Computed values

zirconium(IV) nitride in Pnma by DFT (r2SCAN) → magnetic moment 0.00 μB/formula unit
Ra4AcIr3O12 in C2/m by DFT (r2SCAN) → magnetic moment 0.00 μB/formula unit